Computed values

1. monoclinic Cu1 S3 Sn1 Y1 (P2₁/m), electrons in the conduction band: r2SCAN + spin-orbit coupling Seebeck coefficient at 300 K (doping 1e+18 per cm³) -526 μV/K, Seebeck coefficient at 300 K (doping 1e+19 per cm³) -331 μV/K, Seebeck coefficient at 300 K (doping 1e+20 per cm³) -160 μV/K, Seebeck coefficient at 300 K (doping 1e+21 per cm³) -45 μV/K
2. trigonal Al2 C3 Nb1 (P-3m1): r2SCAN+rVV10 density 4.50 g/cm³, energy above competing phases 77 meV/atom, cohesive energy 6.51 eV/atom, states at Fermi level 0.13 per eV per atom
3. Pt2Sn3 on 6H-SiC(000-1): DFT (r2SCAN) interface energy 1.11 J/m²
4. Cs2Nd2PaS6 (C2/m): r2SCAN+rVV10 net moment without 4f moments 1 μB per formula unit, magnetisation without 4f moments 0.032 T
5. orthorhombic Li2 O6 Sn1 Te1 (Pnn2): DFT (r2SCAN) mean Bader basin volume (Li) 3.1 Å³, mean Bader basin volume (Sn) 10.0 Å³, mean Bader basin volume (Te) 8.5 Å³, mean Bader basin volume (O) 14.1 Å³
6. I41/amd Sn(110) on F-43m ScNiBi(110): r2SCAN+rVV10 (remark: this method failed a lab check: work of separation) work of separation 1.70 J/m²
7. chalcopyrite MgSnAs₂: r2SCAN+rVV10 and r2SCAN largest shear thickness coupling k2 0.2 %, largest clamped film e31f 0.09 C/m², largest harvesting figure 0.1 GPa
8. monoclinic Br9 Cs3 In2 Pu1 (C2/m): r2SCAN+rVV10 nearest neighbours (In–Br) 2.83 Å, nearest neighbours (Pu–Br) 2.86 Å, nearest neighbours (Cs–Br) 3.64 Å